Computed values

| Formula | Space group | Theory | Result |
|---|---|---|---|
| Pd2Ag2Bi | C2/m | r²SCAN | unscreened Drude ħω_p 5.68 eV; smallest principal value of unscreened ħω_p 4.53 eV; Q_LSP (−ε′/ε″) at 633 nm 0.37; solar absorptance of an opaque sample 36 %; light transmittance τv of a 10 nm layer 28 %; energy width ΔE of the hyperbolic window 0.00 eV |
| Au₁₀Al₂Bi | Fmmm | r²SCAN | average Bader volume per Au atom 21.2 Å³; average Bader volume per Al atom 5.4 Å³; average Bader volume per Bi atom 24.2 Å³ |